Simulation summary

formula; space group; theory; result
Sb4O5Cl2; P21/c; r2SCAN+rVV10; bulk modulus K 38 GPa
Rb2HfSi2O7; P2_1/m, #11; DFT (r2SCAN); "4p orbital population per Rb atom (occupied states) 6.0; occupied Rb 4p band center relative to the valence band maximum -8.99 eV; 5d orbital population per Hf atom (occupied states) 1.7; occupied Hf 5d band center relative to the valence band maximum -3.29 eV; 3p orbital population per Si atom (occupied states) 0.9; occupied Si 3p band center relative to the valence band maximum -4.06 eV"